Calculated properties

Within r²SCAN, CsAlCl3 in R-3m is found to have an E_f of -1.9 eV/atom.

Li4MoO5 in P-1 was studied in r²SCAN, where its E_f equals -2.3 eV/atom.

Within r²SCAN+rVV10, C14H32N2O8P2 in P-1 is found to have an E_f of -0.3 eV/atom.

Ti2Pd2InGa in P-6m2 was studied in PBEsol, where its E_f equals -0.6 eV/atom.

Be8Se5O3 in Cm was studied in r²SCAN, where its E_f equals -1.4 eV/atom.

Nb2MoSe2Te4 in P3m1 was studied in PET-OMat-S (machine-learned potential) (remark: doubtful: it includes the strain energy of another functional's geometry), where its E_f equals -0.5 eV/atom.

AlGa3AsSb3 in Pmm2 was studied in r²SCAN, where its E_f equals -0.3 eV/atom.

RbAg4Br7 in Immm was studied in r²SCAN+rVV10, where its E_f equals -0.7 eV/atom.

CdSiN2 in Pna2_1 was studied in r²SCAN+D4, where its E_f equals -0.8 eV/atom.

ordered BSe0.5S0.5 in R3m was studied in HSE06, where its E_f equals -0.3 eV/atom.

Within r²SCAN+U, Cu6HfO8 in Fm-3m is found to have an E_f of -1.4 eV/atom.

Within r²SCAN+rVV10, ZnPdO3 in P-31c is found to have an E_f of -1.0 eV/atom.